## Sr3Mg2Au3Sn [Amm2, #38]
r2SCAN results
shortest Mg–Au bond length: 2.82 angstrom
shortest Au–Sn bond length: 2.96 angstrom
shortest Sr–Au bond length: 3.19 angstrom